RuBr2 (space group No. 164)
functional: optB86b-vdW
magnetic moment: 0.00 μB per formula unit

LiNi2Be8B (space group No. 160)
functional: DFT-r2SCAN
total spin moment: 0.00 μB/formula unit

KBa2Se2Cl (space group P3m1)
functional: vdW-DF-cx
net magnetic moment: 0.00 μB per formula unit

VSbO2F6 (space group No. 38)
functional: r2SCAN+rVV10
total spin moment per formula unit: 0.00 μB

InAlS3 (space group No. 12)
functional: DFT-HSE06
total spin moment: 0.00 μB/formula unit

Ba2Ag2ThSe5 (space group C2/m)
functional: r2SCAN+rVV10
total spin moment: 0.00 μB/formula unit

In2HfO5 (space group No. 62)
functional: PBE0
total spin moment: 0.00 μB per formula unit

BaFeN3 (space group No. 12)
functional: WC
total magnetic moment: 0.20 μB/formula unit

Mg3ZnO4 (space group No. 139)
functional: DFT-HSE06
magnetic moment: 0.00 μB per formula unit

Mg2Mn2TeSe3 (space group No. 42)
functional: CAM-B3LYP
remark: not the ground state
total spin moment per formula unit: 10.0 μB

Zr2TaSn2C2 (space group No. 166)
functional: DFT-r2SCAN
magnetic moment per formula unit: 0.00 μB

SiPN3 (space group No. 9)
functional: r2SCAN+rVV10
net moment: 0.00 μB/formula unit

DyGaO3 (space group Pnma)
functional: r2SCAN+U
remark: 4f moments left out
net magnetic moment: 0.00 μB/formula unit

Mn3Ru3Ge2 (space group No. 38)
functional: DFT-PBE
remark: doubtful; another spin order may be lower
total magnetic moment per formula unit: 7.44 μB

TiO(SeO3) (space group P21/c)
functional: DFT-HSE06
magnetic moment: 0.00 μB/formula unit

Zr4Mo4Re3Ru (space group No. 156)
functional: DFT-r2SCAN
magnetic moment: 0.00 μB/formula unit

FePt3Cd2 (space group No. 123)
functional: PBEsol+SOC
remark: another spin order may be lower
total spin moment: 3.54 μB/formula unit

CoPd3 (space group No. 65)
functional: MS0
remark: doubtful: the cell isn't fully relaxed; another spin order may be lower
net magnetic moment per formula unit: 3.24 μB

Li3MgIr2Sb2 (space group No. 122)
functional: DFT-PBE
magnetic moment: 0.00 μB/formula unit

CdSnTeO6 (space group No. 146)
functional: DFT-HSE06
net magnetic moment: 0.00 μB/formula unit

CaRh2Sn (space group No. 225)
functional: DFT-PBE
magnetic moment: 0.00 μB/formula unit

Hf2MoAl3 (space group No. 166)
functional: DFT-r2SCAN
net moment: 0.00 μB/formula unit

NiAs-type TiS
functional: DFT-PBEsol
total magnetic moment: 0.00 μB/formula unit

GdMn2F8 (space group No. 121)
functional: PBE+U
remark: another spin order may be lower
total spin moment per formula unit: 16.01 μB

RaAs8 (space group No. 2)
functional: DFT-r2SCAN
magnetic moment per formula unit: 0.00 μB

Mg3Bi4 (space group No. 166)
functional: optB86b-vdW
magnetic moment: 0.00 μB/formula unit

Li3PuS3 (space group R-3)
functional: DFT-r2SCAN
total spin moment: 5.00 μB/formula unit

Li2PdTl (space group No. 216)
functional: DFT-r2SCAN
total magnetic moment per formula unit: 0.00 μB

La11In6Si4 (space group No. 139)
functional: DFT-r2SCAN
total spin moment: 1.18 μB per formula unit

Ga3RhO6 (space group No. 12)
functional: DFT-r2SCAN
magnetic moment: 0.00 μB/formula unit

ZnCN2 (space group No. 122)
functional: r2SCAN+rVV10
magnetic moment per formula unit: 0.00 μB

BaSr3VO6 (space group R-3c)
functional: DFT-r2SCAN
remark: another spin order may be lower
net moment: 1.00 μB per formula unit